Computed values

NaCl-type BaTe, Li interstitial defect (Li$_{i}$), defect formation energy minimized over growth conditions by r2SCAN+rVV10 with HSE06 band edges -> formation energy with Fermi level at valence band top (charge +1) -1.73 eV, formation energy with Fermi level at valence band top (charge 0) 0.54 eV
UIn$_{2}$PbBr$_{8}$ (P$\bar{1}$) by r2SCAN+U -> field gradient Vzz (Pb) -17.3 ×10²¹ V/m², field gradient's asymmetry (Pb) 0.55, field gradient Vzz (In) 6.61 ×10²¹ V/m², field gradient's asymmetry (In) 0.71, quadrupole coupling size (In) 123 MHz, highest NQR line (In) 19.7 MHz
C12H8CuI2N2O4 (P21/c) by r2SCAN+rVV10 -> elastic constant (C11) 16.7 GPa, elastic constant (C12) 11.7 GPa, elastic constant (C13) 14.6 GPa, elastic constant (C22) 49.8 GPa, elastic constant (C23) 31.6 GPa, elastic constant (C33) 34.2 GPa
C$_{6}$H$_{5}$BrN$_{2}$O$_{2}$ (Pna2$_{1}$) by r2SCAN+rVV10 -> hole mass (along c) 1.6 m_e
GaAgCl$_{3}$Br (P1), ε_[100] = +2%, uniaxial by PBEsol -> energy relative to the unstrained cell 0.185 meV/atom, uniaxial stress, positive in tension 0.096 GPa
SnAg$_{2}$BaS$_{4}$ (I222), (010) facet, 2 S termination above BaAg$_{2}$Sn, from the bulk band edges by HSE06 -> surface ionization energy 5.55 eV
NbFe4Ru (F-43m) by r2SCAN -> bulk modulus 189 GPa
CdZn4Se4S (Imm2), Li on Zn's site, site 4d at 0 0.4 0.02 by HSE06 -> transition level above valence band (0/-1) 0.07 eV, transition level below conduction band (0/-1) 2.23 eV
CoZr$_{2}$Si$_{2}$ (C2/m) by r2SCAN -> bulk modulus 160 GPa
melt-quenched amorphous GeSbTe (atomic ratio Ge:Sb:Te = 8:39:53) by r2SCAN+rVV10 (remark: a learned potential made the glass; this method failed its lab check; its conductivities tend to be low) -> Allen-Feldman thermal conductivity (600 K) 0.161 W/(m K)
Au$_{4}$LaCa (I$\bar{4}$m2) by r2SCAN -> theoretical band gap 0.00 eV
Ga$_{3}$Fe$_{2}$La$_{3}$ (C2/m) by r2SCAN -> theoretical band gap 0.00 eV
rhombohedral NiS(02$\bar{2}$1)/cubic InSb(110) interface by r2SCAN+rVV10 with HSE06 band edges (remark: this method failed a lab check: a barrier's change between two metals on one substrate) -> electron barrier -0.12 eV, hole barrier 0.21 eV
W$_{4}$Ta$_{3}$ (R3m) by SevenNet-0 (machine-learned potential) -> elastic constant C44 44.44 GPa, Poisson's ratio (Hill average) 0.417, longitudinal speed of sound in a polycrystal 4.375 km/s, transverse speed of sound in a polycrystal 1.648 km/s, elastic Debye temperature 216.8 K
HgBe3O4 (P1) by r2SCAN+rVV10 -> formation energy -2.33 eV per atom
amorphous N39H31Si30 at 2.412 g/cm³ by r2SCAN+rVV10 (remark: a learned potential made the glass; this method failed its lab check; its conductivities tend to be low) -> Allen-Feldman thermal conductivity (100 K) 0.374 W/(m K), Allen-Feldman thermal conductivity (150 K) 0.570 W/(m K), Allen-Feldman thermal conductivity (200 K) 0.718 W/(m K), Allen-Feldman thermal conductivity (250 K) 0.831 W/(m K), Allen-Feldman thermal conductivity (400 K) 1.04 W/(m K), Allen-Feldman thermal conductivity (500 K) 1.11 W/(m K)
Ni3(BO3)2 (Pnnm), (011) surface, ending in O over NiO, from the bulk band edges by r2SCAN+U -> surface ionization energy 6.26 eV
NiSi$_{2}$/InP(001) contact by r2SCAN -> interface energy 0.99 J/m²
CdMg$_{2}$S$_{3}$ (Fdd2), Mg 2p core level, reference: magnesium, in space group 194 by r2SCAN -> binding energy from the valence band top 48.91 eV, binding energy shift -0.59 eV, initial state part of the shift -2.16 eV, screening part of the shift 1.57 eV
β-Li$_{3}$PO$_{4}$, Cl on the O site (ClO), Wyckoff position 4b at (0.21, 0.69, 0.4) by r2SCAN with HSE06 band edges -> unpaired electrons (charge +1) 0.00, unpaired electrons (charge 0) 1, unpaired electrons (charge -1) 0.00
CoSr$_{2}$F$_{6}$ (P2$_{1}$/c), (001) facet, F termination above Co, from the bulk band edges by HSE06 -> surface ionization energy 7.31 eV
cubic Pd$_{3}$Sn(111)/hexagonal AlN(11$\bar{2}$0) interface by r2SCAN+rVV10 with HSE06 band edges (remark: this method failed a lab check: a barrier's change between two metals on one substrate) -> electron barrier 3.04 eV, hole barrier 2.60 eV
Al$_{6}$Ba$_{4}$O$_{12}$Te (I$\bar{4}$3m), fixed Sr$_{4}$Al$_{6}$O$_{12}$Te cell by rMS-RPBEl -> electron effective mass 0.40 electron masses
InBaGe (P3m1) by r2SCAN -> electrons per atom (filled shells, Ba 5p) 6.0, band centre from the Fermi level (filled shells, Ba 5p) -13.94 eV, electrons per atom (filled shells, In 5s) 1.2, band centre from the Fermi level (filled shells, In 5s) -5.82 eV, electrons per atom (filled shells, In 5p) 2.4, band centre from the Fermi level (filled shells, In 5p) -2.71 eV
melt-quenched amorphous GeAsTe (atomic ratio Ge:As:Te = 39:26:35) by r2SCAN+rVV10 (remark: a learned potential made the glass) -> density 5.299 g/cm³, Young's modulus 31.454 GPa, mean coordination 3.073, mean bond length 2.592 Å, formation energy 0.078 eV/atom
Fr2KLaBr6 (Fm-3m) by HSE06 -> theoretical band gap 5.30 eV
Al$_{8}$Ga$_{2}$Pd (C2/m) by r2SCAN -> interband ε2 (0.5 eV) 243, interband ε2 (0.75 eV) 140, interband ε2 (1 eV) 74, interband ε2 (1.25 eV) 48, interband ε2 (1.5 eV) 36, interband ε2 (2 eV) 29
Co$_{2}$ZrSc (Fm$\bar{3}$m) by r2SCAN -> bulk modulus 122 GPa
Pt$_{2}$Co$_{2}$O$_{7}$ (Fd$\bar{3}$m) by r2SCAN+U -> sizes of spin moments (with spin-orbit coupling, Co) 2.44 μB, net spin moment (with spin-orbit coupling) 4.06 μB per formula unit
Ga$_{2}$Mg$_{6}$Sr (P4/mmm) by r2SCAN -> elastic constant (C11) 73.4 GPa, elastic constant (C12) 19.9 GPa, elastic constant (C13) 34.3 GPa, elastic constant (C33) 54.6 GPa, elastic constant (C44) 37.1 GPa, elastic constant (C66) 32.6 GPa
Sr2Sc2Sn2O (I4/mmm) by HSE06 -> theoretical band gap with spin-orbit coupling 0.00 eV
Pt$_{3}$PrB (P4mm) by r2SCAN + SOC (remark: The undoped crystal's own electrons and holes change the coefficient by 10 μV/K or more up to 10²¹ per cm³ at 300 K, up to 10²¹ at 600 K and up to 10²¹ at 900 K, and the second set's often at heavier doping and lower temperature too. Those values, of which some even have their sign reversed, hang on the overlap, and on giving electrons and holes the same relaxation time. r2SCAN can close a real gap. In the DFT code and without spin-orbit coupling, HSE06 gives these bands no gap) -> undoped Seebeck coefficient (300 K) -2 μV/K, undoped Seebeck coefficient (600 K) -4 μV/K, undoped Seebeck coefficient (900 K) -4 μV/K